DFT results

Within HSE06, Cl3RbSn (Pnma) is found to have a calculated direct gap E_g^dir of 4.12 eV.

K2NiF4-type Ba2O4Sn (+3% shear strain between [001] and [100]) was studied in rigid-ion Morse (force field), where its lowest optical phonon frequency at Γ (imaginary shown as negative) equals 86.51 cm-1.

Within r²SCAN with HSE06 band edges, Ga on Ge's site in MgGa2GeN4 (I-42m) (remark: further charges may be stable) is found to have a luminescence band width at room temperature for capture of an electron by the defect with charge 0 of 0.44 eV.

Free carriers (electrons) in orthorhombic LiMgN was studied in r²SCAN+SOC, where its S (900 K, doping 1e+18 cm⁻³) equals -630 uV/K, its S (900 K, doping 1e+19 cm⁻³) equals -432 uV/K, its S (900 K, doping 1e+20 cm⁻³) equals -240 uV/K and its S (900 K, doping 1e+21 cm⁻³) equals -86 uV/K.

Within HSE06 with r²SCAN's spin-orbit shift, a phosphorene/PtTeS heterobilayer (remark: unreliable, as it has next to no gap) is found to have a calculated bandgap of the bottom layer of 1.23 eV and a calculated bandgap of the top layer of 1.55 eV.

AlCuTe2(110) surface (I-42d) (sites: 2) was studied in RPA, on RPBE's structures, where its RPA adsorption energy of CO equals -0.45 eV.

Within r2SCAN, Ag4Se2Te (P1) is found to have a C11 of 64.3 GPa, a C12 of 35.5 GPa, a C13 of 36.7 GPa, a C22 of 41.4 GPa, a C23 of 32.4 GPa and a C33 of 64.0 GPa.

BeHg3Te4(100) surface (I-42m) (15.7 Å film) was studied in LAK (remark: doubtful: it includes the strain energy of another functional's geometry), where its E_surf equals 0.34 J/m².